Simulation summary

formula; space group; theory; result
monoclinic gallium(III) sulfide; -; r²SCAN; "electron effective mass along a direction 3° from the reciprocal axis c* 0.23 m₀; electron effective mass along b 0.35 m₀; effective electron mass at 3° to the a direction 0.36 m₀"
SrLaCuSe3; P21/m; r2SCAN+rVV10; "electron effective mass along b 0.37 m₀; effective electron mass at 2° to the a direction 0.42 m₀; electron effective mass along a direction 2° from the reciprocal axis c* 3.8 m₀"
Fr2RbPdF6; I4/mmm; r²SCAN; electron effective mass in the ab plane 43 m₀
Tl2ReF7; C2/c; r²SCAN; "electron effective mass along b 10 m₀; effective electron mass at 18° to the a direction 13 m₀; electron effective mass along a direction 18° from the reciprocal axis c* 33 m₀"
ZnGa2Se3S; P1; r²SCAN; "effective electron mass at 17° to the [1−1−1] direction 0.18 m₀; effective mass of electrons at an angle of 18° to the crystallographic b axis 0.19 m₀; electron effective mass along a direction 19° from the reciprocal axis c* 0.24 m₀"
CaSnV2O8; C2/m; r²SCAN; "electron effective mass along b 1.4 m₀; effective mass of conduction electrons along a direction inclined 7° to the reciprocal lattice vector a* 4.5 m₀; electron effective mass me* at 7° from c 8.8 m₀"
Tl2UCl6; P21/c; r2SCAN+U; electron effective mass me* at 3° from c 34 m₀
C14H12CdN8S2; P-1; r2SCAN+rVV10; "effective electron mass at 22° to the [1−10] direction 3.3 m₀; effective electron mass at 10° to the [110] direction 9.2 m₀"
LiAlB2O5; C2/c; r²SCAN; "effective electron mass at 3° to the a direction 0.56 m₀; electron effective mass along b 0.57 m₀; electron effective mass along a direction 3° from the reciprocal axis c* 0.66 m₀"
RbTlCaF4; I4mm; r²SCAN; electron effective mass in the ab plane 0.50 m₀
Ni(N2H5)2(SO4)2; P-1; r2SCAN+U+rVV10; effective mass of conduction electrons along a direction inclined 9° to the reciprocal lattice vector a* 35 m₀
InPu2Cl6; P-31m; r2SCAN+rVV10; electron effective mass in the ab plane 21 m₀